Sr3AlP3 [Cmce], at a temperature of 300 K
functional: r2SCAN+rVV10
lattice thermal conductivity: 2.6 W/(m K)
isotopically pure lattice thermal conductivity: 2.6 W/(m K)
lattice thermal conductivity in 100 nm grains: 1.5 W/(m K)
lattice thermal diffusivity: 1.8 mm²/s
isochoric heat capacity: 1.44 MJ/(m³ K)
heat capacity weighted anharmonic linewidth percent of frequency: 2.1